Computed values

compound; functional; VBM of In0.5Al0.5As relative to InP [eV]; CBM of In0.5Al0.5As relative to InP [eV]
In0.5Al0.5As/InP(001) interface; DFT-HSE06; 0.19; 0.25